We ran r2SCAN+rVV10 on non-crystalline HfO2-La2O3-SrO-SiO2 (molar ratio 64.4:13:12.4:10.2) (remark: a learned potential made the glass) and found that its Cahill-Watson-Pohl minimum thermal conductivity at room temperature is 0.79 W/(m K), its glass-limit thermal conductivity from Cahill's formula for T ≫ Θ_D is 0.86 W/(m K), its longitudinal acoustic velocity is 4.41 km/s and its v_T is 2.27 km/s.